BaSnO3/Sr0.5Pb0.5HfO3 heterojunction on Sr0.5Pb0.5HfO3(001) / a dielectric-dependent hybrid + spin-orbit coupling (remark: this method failed a lab check: barrier for electrons) / CBO (second layer relative to the first layer): 2.358 eV
Zn0.1875Mg0.8125Se0.625Te0.375/GaSb heterojunction on GaSb(110) / HSE06 + spin-orbit coupling (remark: this method failed a lab check: barrier for electrons) / CBO (second layer relative to the first layer): -0.252 eV
Si0.1875Ge0.71875Sn0.09375/Ge heterojunction on Ge(001) / HSE06 + spin-orbit coupling / CBO (second layer relative to the first layer): -0.00776 eV / VBO (first layer relative to the second layer): 0.0170 eV / calculated energy gap of the first layer: 0.707 eV / calculated energy gap of the second layer: 0.716 eV
AlP/AlAs on GaAs(001) / HSE06 + spin-orbit coupling / CBO (second layer relative to the first layer): 0.427 eV / VBO (first layer relative to the second layer): -0.342 eV / calculated energy gap of the first layer: 1.89 eV / calculated energy gap of the second layer: 1.97 eV
InGaAs (87.5% In)/In0.1875Al0.8125As0.75Sb0.25 heterojunction on In0.8125Al0.1875As(001) / HSE06 + spin-orbit coupling / CBO (second layer relative to the first layer): 1.059 eV / VBO (first layer relative to the second layer): 0.064 eV / calculated energy gap of the first layer: 0.349 eV / calculated energy gap of the second layer: 1.472 eV
CdSeTe (81.25% Te)/InSb heterojunction on InSb(110) / HSE06 + spin-orbit coupling (remark: this method failed a lab check: barrier for electrons) / CBO (second layer relative to the first layer): -0.255 eV
β-Al0.75Ga1.25O3/β-Al0.25In0.25Ga1.5O3 on β-Ga2O3(001) / a dielectric-dependent hybrid + spin-orbit coupling / CBO (second layer relative to the first layer): -0.641 eV / calculated energy gap of the first layer: 5.71 eV / calculated energy gap of the second layer: 5.04 eV
Ge/GaAsP (50% P) heterojunction on GaAs(110) / HSE06 + spin-orbit coupling (remark: this method failed a lab check: barrier for electrons) / CBO (second layer relative to the first layer): 0.183 eV
GaSb/InGaSb (31.25% In) heterojunction on GaSb(001) / HSE06 + spin-orbit coupling / CBO (second layer relative to the first layer): -0.116 eV / VBO (first layer relative to the second layer): -0.122 eV / calculated energy gap of the first layer: 0.589 eV / calculated energy gap of the second layer: 0.351 eV
Al0.125Ga0.875As0.125P0.875/GaAsP (50% P) heterojunction on GaAs(001) / HSE06 + spin-orbit coupling / CBO (second layer relative to the first layer): 0.240 eV / VBO (first layer relative to the second layer): -0.160 eV / calculated energy gap of the first layer: 1.65 eV / calculated energy gap of the second layer: 1.73 eV
Ba0.5Pb0.5Hf0.5Ge0.5O3/SrZrO3 heterojunction on SrZrO3(001) / a dielectric-dependent hybrid + spin-orbit coupling (remark: this method failed a lab check: barrier for electrons) / CBO (second layer relative to the first layer): 0.501 eV
InGaAs (75% In)/InGaAs (50% In) heterojunction on InP(001) / HSE06 + spin-orbit coupling / CBO (second layer relative to the first layer): 0.141 eV / VBO (first layer relative to the second layer): 0.0625 eV / calculated energy gap of the first layer: 0.448 eV / calculated energy gap of the second layer: 0.652 eV
CdTe/Zn0.125Cd0.875Te on CdTe(001) / HSE06 + spin-orbit coupling / CBO (second layer relative to the first layer): 0.034 eV / VBO (first layer relative to the second layer): -0.031 eV / calculated energy gap of the first layer: 1.266 eV / calculated energy gap of the second layer: 1.270 eV
Ge/CdMgS (18.75% Cd) heterojunction on Ge(110) / HSE06 + spin-orbit coupling (remark: this method failed a lab check: barrier for electrons) / CBO (second layer relative to the first layer): 0.309 eV
GaSb/In0.0625Al0.9375As0.125Sb0.875 on GaSb(110) / HSE06 + spin-orbit coupling / CBO (second layer relative to the first layer): 0.399 eV / VBO (first layer relative to the second layer): 0.466 eV / calculated energy gap of the first layer: 0.593 eV / calculated energy gap of the second layer: 1.458 eV
InAlP (93.75% In)/InAlAs (56.25% In) heterojunction on InP(001) / HSE06 + spin-orbit coupling / CBO (second layer relative to the first layer): 0.058 eV / VBO (first layer relative to the second layer): -0.248 eV / calculated energy gap of the first layer: 1.483 eV / calculated energy gap of the second layer: 1.293 eV
ZnCdSe (43.75% Zn)/Zn0.0625Cd0.25Mg0.6875Se heterojunction on InP(001) / HSE06 + spin-orbit coupling / CBO (second layer relative to the first layer): 0.574 eV / VBO (first layer relative to the second layer): 0.525 eV / calculated energy gap of the first layer: 1.68 eV / calculated energy gap of the second layer: 2.78 eV
β-(Al0.625Ga0.375)2O3/β-(Al0.125Ga0.875)2O3 heterojunction on β-(Al0.625Ga0.375)2O3(001) / a dielectric-dependent hybrid + spin-orbit coupling / CBO (second layer relative to the first layer): -1.034 eV / calculated energy gap of the first layer: 6.701 eV / calculated energy gap of the second layer: 5.494 eV
AlGaAs (12.5% Al)/In0.375Ga0.625As0.4375P0.5625 heterojunction on GaAs(001) / HSE06 + spin-orbit coupling / CBO (second layer relative to the first layer): -0.0763 eV / VBO (first layer relative to the second layer): 0.113 eV / calculated energy gap of the first layer: 1.44 eV / calculated energy gap of the second layer: 1.48 eV
GaP/AlGaP (75% Al) heterojunction on GaP(001) / HSE06 + spin-orbit coupling / CBO (second layer relative to the first layer): -0.453 eV / VBO (first layer relative to the second layer): 0.441 eV / calculated energy gap of the first layer: 2.218 eV / calculated energy gap of the second layer: 2.206 eV
SiGe (93.75% Ge)/SiSn (12.5% Sn) heterojunction on Si0.0625Ge0.9375(001) / HSE06 + spin-orbit coupling / CBO (second layer relative to the first layer): -0.481 eV / VBO (first layer relative to the second layer): 0.366 eV / calculated energy gap of the first layer: 0.783 eV / calculated energy gap of the second layer: 0.667 eV
Si0.6875Ge0.25Sn0.0625/Si0.90625Sn0.09375 on Si0.5Ge0.5(110) / HSE06 + spin-orbit coupling / CBO (second layer relative to the first layer): -0.118 eV / VBO (first layer relative to the second layer): 0.0803 eV / calculated energy gap of the first layer: 0.901 eV / calculated energy gap of the second layer: 0.863 eV
In0.125Al0.0625Ga0.8125As/AlAs on GaAs(110) / HSE06 + spin-orbit coupling / CBO (second layer relative to the first layer): 0.147 eV / VBO (first layer relative to the second layer): 0.615 eV / calculated energy gap of the first layer: 1.207 eV / calculated energy gap of the second layer: 1.969 eV
InAs/InAs0.625P0.375 on InAs(110) / HSE06 + spin-orbit coupling / CBO (second layer relative to the first layer): 0.108 eV / VBO (first layer relative to the second layer): 0.103 eV / calculated energy gap of the first layer: 0.300 eV / calculated energy gap of the second layer: 0.510 eV